1. TaVO5 in P2/m: MACE-MPA-0 (machine-learned potential) unit cell volume (Z = 2) 184.3 Å³
2. ZnIn2GeO6 in I4/m: DFT-PBEsol unit cell volume 220.2 Å³, number of atoms in the cell 20, volume per atom 11.01 Å³
3. Pb3SSeTe in C2/m: DFT-PBEsol unit cell volume 696.6 Å³, number of atoms in the cell 24
4. CaBe2As2 in P-3m1: r2SCAN+rVV10 unit cell volume 87.45 Å³, number of formula units Z 1
5. 1T-platinum diselenide in P-3m1: r2SCAN+rVV10 unit cell volume 63.48 Å³, number of formula units Z 1
6. SnGe in P63mc: GFN1-xTB (tight binding) unit cell volume 113.1 Å³, number of formula units Z 2, volume per atom 28.27 Å³
7. Li2AuCl in Fm-3m: rSCAN unit cell volume (16 atoms) 295.3 Å³, volume per atom 18.46 Å³
8. YPtSi3 in P2/m: DFT-r2SCAN unit cell volume (10 atoms) 179.3 Å³
9. Co7Ni5 in Pmm2: MACE-MPA-0 (machine-learned potential) unit cell volume 131.3 Å³, number of formula units Z 1, volume per atom 10.95 Å³
10. TaPd5Si in P4/mmm: DFT-r2SCAN unit cell volume 106.7 Å³, number of formula units Z 1, volume per atom 15.24 Å³
11. Mg2CdHg3S6 in Cm: DFT-r2SCAN unit cell volume (24 atoms) 593.9 Å³
12. barium zirconate (BaZrO3) in I4/mcm: DFT-PBEsol unit cell volume (Z = 4) 291.8 Å³
13. MoTiC2 in R-3m: LAK unit cell volume (hexagonal axes, 12 atoms) 125.0 Å³
14. TaW6Al in R-3m: optB88-vdW unit cell volume (hexagonal axes, 24 atoms) 388.9 Å³
15. HgMg3S2Te2 in P3m1: r2SCAN+SOC unit cell volume 226.6 Å³, number of formula units Z 1, volume per atom 28.33 Å³
16. La2ScRh3 in Immm: DFT-r2SCAN unit cell volume 256.8 Å³, number of atoms in the cell 12
17. Cs5CuBi2 in R-3m: DFT-HSE06 unit cell volume (hexagonal axes, 24 atoms) 1145 Å³
18. LiAlMn4Se8 in F-43m: DFT-PBEsol (remark: not the ground state) unit cell volume 1130 Å³, number of atoms in the cell 56, volume per atom 20.18 Å³
19. PbSn3Te4 in Cmmm: r2SCAN+rVV10 unit cell volume (16 atoms) 517.9 Å³, volume per atom 32.37 Å³
20. Hf2N2O in Cmc21: DFT-PBE unit cell volume 406.4 Å³, number of atoms in the cell 20, volume per atom 20.32 Å³
21. NbCo6Al5 in Cmmm: DFT-HSE06 (remark: doubtful) unit cell volume (Z = 2) 292.2 Å³
22. LaScVAsO8 in I-4m2: DFT-PBEsol unit cell volume (Z = 2) 319.9 Å³
23. CaLa14Mg in P4/mmm: DFT-r2SCAN unit cell volume 605.6 Å³, number of formula units Z 1
24. Ag2ZnPbS4 in I-4: PBEsol+D3(BJ) unit cell volume (16 atoms) 363.7 Å³, volume per atom 22.73 Å³